Simulation summary

Within PBEsol+DMFT, MoN in No. 62 is found to have a largest local d moment surviving at long times in the paramagnet of 0.092 μB, a highest instantaneous on-site magnetic moment of the d electrons of 1.654 μB and a quasiparticle mass renormalization of 1.121.
Within r²SCAN, Ba6PdPt2Au in No. 146 is found to have a stiffness matrix element C15 of -0.7 GPa.
HgBS in No. 164 was studied in r2SCAN+rVV10, where its volume equals 17.4 A^3/atom.
Within r2SCAN+rVV10, Ag2PbAuCl8 in No. 10 is found to have a magnitude of the Ag spin magnetic moment with spin-orbit coupling of 0.19 μB and a total spin magnetic moment with spin-orbit coupling of 1.04 μB per formula unit.
Within r²SCAN, Zn3CdIn2P2N8 in No. 1 is found to have a me* of 0.24 m_0.
Within MACE-MPA-0 (machine-learned potential), RbIBr in C2/m is found to have a volume of 49.4 A^3/atom.
CdIn2SiAs4 in I-42m was studied in HSE06 with spin–orbit coupling, where its thermopower S (undoped, T = 600 K) equals -592 μV/K and its thermopower S (undoped, T = 900 K) equals -386 μV/K.
Within TASK, lithium niobate-type ZnGeO3 is found to have a harmonic average of the effective mass of holes over crystal directions of 2.604 m_0.